DFT (r2SCAN) run on Li2AgF4 [C2/c] finished: volume = 10.9 Å³/atom
DFT (r2SCAN) run on SrZnPF [P4/nmm] finished: distance to the next valence band = 0.00 eV
hybrid DFT (HSE06) run on Na2YPaSe4 [P2/m] finished: calculated band gap = 0.00 eV
vdW-DF3-opt2 run on AuHg2InS4 [Cm] finished: calculated band gap = 0.00 eV